Simulation summary

AsOFCl2 (P21/c), at 4 GPa
functional: r2SCAN+D3(BJ)
cell length a: 8.454 angstrom
lattice constant b: 5.604 angstrom
c: 8.502 angstrom
density ρ: 3.313 g cm⁻³
average nearest-neighbor distance: 1.823 angstrom
d_min(O–first shell): 1.617 angstrom